First-principles data

ensemble Monte Carlo (on r2SCAN's valleys corrected by HSE06) run on chalcopyrite BeSiAs₂ finished: drift velocity of electrons at 100 kV/cm = 1.14 10⁷ cm/s
ensemble Monte Carlo (on r2SCAN's valleys corrected by HSE06) run on defect chalcopyrite HgAl₂Te₄ finished: drift velocity of electrons at 100 kV/cm = 0.81 10⁷ cm/s